DFT results

At the r²SCAN+rVV10 level, As$_{2}$TeS$_{2}$ in C2/m shows a total magnetic moment per formula unit of 0.00 μB.

According to DFT (r2SCAN), BaCo4S4 in I4/m has a total magnetic moment per formula unit of 0.00 μB.

At the DFT (r2SCAN) level, AlMnVC in P$\bar{3}$m1 shows a total magnetic moment per formula unit of 2.39 μB.

According to DFT (r2SCAN), Fe$_{2}$YSi$_{2}$ in I4/mmm has a total magnetic moment per formula unit of 5.02 μB.

According to DFT (r2SCAN), Ni3Zn in Pm-3m has a total magnetic moment per formula unit of 1.46 μB.

According to DFT (r2SCAN), SnPtSe in P2$_{1}$3 has a total magnetic moment per formula unit of 0.00 μB.

According to DFT (PBEsol), CaLi$_{2}$GeO$_{4}$ in I$\bar{4}$2m has a total magnetic moment per formula unit of 0.00 μB.

At the DFT (r2SCAN) level, GaZrY in P6$_{3}$/mmc shows a total magnetic moment per formula unit of 1.73 μB.

According to DFT (r2SCAN), ilmenite-type MnCoO$_{3}$ has a total magnetic moment per formula unit of 0.00 μB.

At the r²SCAN0 level, BeLi$_{2}$F$_{4}$ in Fd$\bar{3}$m shows a total magnetic moment per formula unit of 0.00 μB.

At the r²SCAN+D4 level, GeSiAsH in Pnma shows a total magnetic moment per formula unit of 0.00 μB.

According to DFT (r2SCAN), CrTi$_{3}$B$_{4}$ in Pm has a total magnetic moment per formula unit of 0.52 μB.

According to DFT (r2SCAN), Ti$_{3}$C$_{2}$ MXene in P6$_{3}$/mmc has a total magnetic moment per formula unit of 0.00 μB.

According to r²SCAN+rVV10, InGaS3 in Cmc21 has a total magnetic moment per formula unit of 0.00 μB.

At the DFT (r2SCAN) level, Ti$_{2}$Na$_{2}$Sb$_{2}$O in I4/mmm shows a total magnetic moment per formula unit of 0.00 μB.

At the PBEsol+SOC level, CuPt$_{4}$Fe$_{3}$ in P4/mmm shows a total magnetic moment per formula unit of 9.61 μB.

At the HSE06+D3(BJ) level, Mo2VSnS8 in Imm2 (remark: another spin order may be lower) shows a total magnetic moment per formula unit of 1.07 μB.

According to DFT (r2SCAN), Sr2YAlO5 in P21/c has a total magnetic moment per formula unit of 0.00 μB.

According to DFT (r2SCAN), Ba2InF8 in P-1 has a total magnetic moment per formula unit of 1.00 μB.

According to DFT (LDA), Ni$_{9}$Pt$_{2}$Co in Cmmm (remark: another spin order may be lower) has a total magnetic moment per formula unit of 8.12 μB.

At the DFT (r2SCAN) level, AlNi$_{6}$Co in P4/mmm shows a total magnetic moment per formula unit of 5.31 μB.

According to r²SCAN+rVV10, FeNi$_{2}$Se$_{3}$ in P2$_{1}$/m has a total magnetic moment per formula unit of 2.43 μB.

According to DFT (LDA), Ru3CoNi4 in P4/mmm (remark: another spin order may be lower) has a total magnetic moment per formula unit of 2.44 μB.

According to r²SCAN+rVV10, γ-AlNaO$_{2}$ has a total magnetic moment per formula unit of 0.00 μB.

At the DFT (r2SCAN) level, Ti$_{2}$AgNdO$_{6}$ in Cmcm (remark: 4f moments left out) shows a total magnetic moment per formula unit of 0.00 μB.

At the r²SCAN+rVV10 level, Ir3SbS4 in C2 shows a total magnetic moment per formula unit of 0.00 μB.

At the DFT (r2SCAN) level, Co$_{3}$TaLi$_{4}$O$_{8}$ in R$\bar{3}$m (remark: another spin order may be lower) shows a total magnetic moment per formula unit of 10.00 μB.

At the DFT (PBE) level, Cr$_{2}$MgO$_{7}$ in Ama2 shows a total magnetic moment per formula unit of 0.00 μB.

According to DFT (r2SCAN), NaSbTeO$_{6}$ in P2$_{1}$ has a total magnetic moment per formula unit of 0.00 μB.

According to DFT (r2SCAN), Cu$_{2}$AgF$_{8}$ in P2$_{1}$/c has a total magnetic moment per formula unit of 0.00 μB.

At the HSE06+D3 level, NaCu2SbS4 in I-4 shows a total magnetic moment per formula unit of 0.00 μB.

According to DFT (PBEsol), Y3MnAl3Pb2 intermetallic in P-62m (remark: another spin order may be lower) has a total magnetic moment per formula unit of 1.51 μB.